Computed values

Calculations on W₃NiIr₄ (space group #139) with r2SCAN meta-GGA yield an energy above the convex hull of 54 meV atom⁻¹, a cohesive energy Ec of 7.38 eV/atom, an electronic DOS g(EF) of 0.52 per eV per atom, a γ_band of 9.76 mJ/(mol K²), a density of 20.01 g/cm³ and an E_form (SOC) of -0.245 eV/atom.